{"compound": "tetragonal TaMoC2", "space_group": "No. 123", "method": "PBE", "unit cell volume [Å³]": 43.37, "number of atoms in the cell": 4}
{"compound": "monoclinic HgGaAlTe2Se2", "space_group": "No. 5", "method": "r²SCAN+rVV10", "unit cell volume (14 atoms) [Å³]": 403.2}
{"compound": "cubic TiIrMgAl", "space_group": "No. 216", "method": "PBEsol", "unit cell volume [Å³]": 237.5, "number of formula units Z": 4}
{"compound": "rhombohedral Y4Cu3In", "space_group": "No. 166", "method": "r2SCAN", "unit cell volume (hexagonal axes, 24 atoms) [Å³]": 535.2, "volume per atom [Å³]": 22.30}
{"compound": "tetragonal LaNiCuGa2", "space_group": "No. 129", "method": "r2SCAN", "unit cell volume (10 atoms) [Å³]": 178.4}
{"compound": "trigonal Ti2TaS2Se4", "space_group": "No. 156", "method": "rev-vdW-DF2", "unit cell volume [Å³]": 193.7, "number of atoms in the cell": 9, "volume per atom [Å³]": 21.52}
{"compound": "B2NSb", "space_group": "Imm2", "method": "rev-vdW-DF2", "unit cell volume (Z = 2) [Å³]": 118.7}
{"compound": "trigonal CsAu3S2", "space_group": "No. 164", "method": "r²SCAN+rVV10", "unit cell volume (Z = 1) [Å³]": 166.9}
{"compound": "CuSnO2", "space_group": "P4mm", "method": "PBE+D3(BJ)", "unit cell volume (Z = 1) [Å³]": 61.02}
{"compound": "monoclinic GaAlAs2", "space_group": "No. 8", "method": "PBEsol", "unit cell volume [Å³]": 368.0, "number of formula units Z": 4}
{"compound": "hexagonal FrYTe2", "space_group": "No. 194", "method": "optB86b-vdW", "unit cell volume (Z = 2) [Å³]": 314.4}
{"compound": "tetragonal SmRu2Si2", "space_group": "No. 139", "method": "r2SCAN", "unit cell volume (Z = 2) [Å³]": 173.1}